Calculated properties

full matrix elements in PBEsol, on HSE06's bands gives La2Sr2O5 (space group Cmce, no. 64) an electron mobility calculated with full electron–phonon matrix elements of 16 cm² V⁻¹ s⁻¹.